Calculations on Sc3CuSiS7 (P63) with r2SCANh yield a calculated minimum direct energy gap of 2.52 eV, a mass per unit volume of 3.42 g/cm^3 and an energy relative to competing phases of 96 meV atom⁻¹.